Computed values

MgV₄₇N₂₄ (Cm, no. 8), Mg in dilute solid solution by r2SCAN meta-GGA → heat of solution of the dopant 1.07 eV, heat of solution of the dopant at saturation 1.15 eV, change of volume by one atom of the dopant 2.8 Å³, binding energy of the dopant with a vacancy 0.51 eV